Simulation summary

crystal & space group & theory & high-frequency dielectric constant calculated with r2SCAN \\
\hline
Tl3BS3 & C2/c, monoclinic & r2SCAN, on the structure from r2SCAN & 6.56 \\
Mg7H12F2 & Cm, monoclinic & r2SCAN, on the structure from HSE06 & 2.35 \\
KLuTa2O7 & I-4m2 & r2SCAN, on the structure from HSE06 & 4.46 \\
Na3Br3(ClO2)2 & C2/m & r2SCAN, on the structure from r2SCAN & 3.01 \\
CaCdSi2O4(OH)4 & P1, triclinic & r2SCAN, on the structure from r2SCAN+rVV10 & 2.95 \\
LiZnSb & F-43m & r2SCAN, on the structure from HSE06 & 14.95 \\